DFT results

* Ga9 Ru5 Y2 (No. 139): r2SCAN magnetic moment 0.00 μB/atom
* Fe2 Ni9 Pb1 (No. 123): BEEF-vdW magnetic moment 0.87 μB/atom
* NaNi2IO6 (R-3): r2SCAN+U magnetic moment 0.00 μB/atom
* Cu2 Ge1 Mg1 Se4 (No. 82): r2SCAN+rVV10 magnetic moment 0.00 μB/atom
* Ce3 Na4 S8 Sn1 (No. 166): r2SCAN magnetic moment 0.04 μB/atom
* As1 Mg1 N1 Th1 (No. 166): r2SCAN magnetic moment 0.00 μB/atom
* Ca4V9C19 (Cmmm): r2SCAN (remark: the magnetic order is undecided) magnetic moment 0.05 μB/atom
* Al8 Er1 V4 (No. 139): r2SCAN (remark: 4f moments left out) magnetic moment 0.00 μB/atom
* C1 Sr2 (No. 136): r2SCAN+D3 magnetic moment 0.03 μB/atom
* Ba2 Li1 Mg4 O24 P4 Tl1 W2 (No. 146): r2SCAN+rVV10 magnetic moment 0.00 μB/atom
* SrV13O18 (P1): r2SCAN+U magnetic moment 0.00 μB/atom
* Ba4 Ga5 Zn3 (No. 187): r2SCAN magnetic moment 0.01 μB/atom